TiNi₉Sn₂ (P4/mmm), 119Sn Mössbauer spectrum by DFT-r2SCAN -> chemical isomer shift of tin relative to SnO₂ or CaSnO₃ 1.39 mm/s, quadrupolar splitting for Sn -0.09 mm/s, principal component of the electric field gradient at the tin site 1.04 ×10²¹ V/m², asymmetry parameter η of the Sn EFG tensor 0.00
PdSnBi (F-43m), 119Sn Mössbauer spectrum by r2SCAN+rVV10 -> chemical isomer shift of tin relative to SnO₂ or CaSnO₃ 2.45 mm/s, quadrupolar splitting for Sn 0.00 mm/s
La₄Sn₂C (I4/mmm), 119Sn Mössbauer spectrum by DFT-r2SCAN -> chemical isomer shift of tin relative to SnO₂ or CaSnO₃ 1.85 mm/s, quadrupolar splitting for Sn 0.65 mm/s, principal component of the electric field gradient at the tin site -7.90 ×10²¹ V/m², asymmetry parameter η of the Sn EFG tensor 0.00
Mg6PtSn2 (Immm), 119Sn Mössbauer spectrum by DFT-r2SCAN -> chemical isomer shift of tin relative to SnO₂ or CaSnO₃ 1.92 mm/s, quadrupolar splitting for Sn 0.59 mm/s, principal component of the electric field gradient at the tin site -6.78 ×10²¹ V/m², asymmetry parameter η of the Sn EFG tensor 0.59
SrPb₃Sn₂Se₆ (C2/m), 119Sn Mössbauer spectrum by r2SCAN+rVV10 -> chemical isomer shift of tin relative to SnO₂ or CaSnO₃ 3.78 mm/s, quadrupolar splitting for Sn 0.03 mm/s, principal component of the electric field gradient at the tin site -0.28 ×10²¹ V/m², asymmetry parameter η of the Sn EFG tensor 0.93
CrSn₂F₆ (P-1), 119Sn Mössbauer spectrum by r2SCAN+rVV10 -> chemical isomer shift of tin relative to SnO₂ or CaSnO₃ 3.40 mm/s, quadrupolar splitting for Sn 1.38 mm/s, principal component of the electric field gradient at the tin site -16.6 ×10²¹ V/m², asymmetry parameter η of the Sn EFG tensor 0.09
Y6FeSn2 (P-62m), 119Sn Mössbauer spectrum by DFT-r2SCAN -> chemical isomer shift of tin relative to SnO₂ or CaSnO₃ 1.74 mm/s, quadrupolar splitting for Sn -0.19 mm/s, asymmetry parameter η of the Sn EFG tensor 0.00
Y₆MnSn₂ (P-62m), 119Sn Mössbauer spectrum by DFT-r2SCAN -> chemical isomer shift of tin relative to SnO₂ or CaSnO₃ 1.76 mm/s, quadrupolar splitting for Sn -0.40 mm/s, principal component of the electric field gradient at the tin site 4.77 ×10²¹ V/m², asymmetry parameter η of the Sn EFG tensor 0.00
Ba₂In₃Ga₄Sn (P-4m2), 119Sn Mössbauer spectrum by DFT-r2SCAN -> chemical isomer shift of tin relative to SnO₂ or CaSnO₃ 2.37 mm/s, quadrupolar splitting for Sn 1.24 mm/s, principal component of the electric field gradient at the tin site -15.0 ×10²¹ V/m², asymmetry parameter η of the Sn EFG tensor 0.00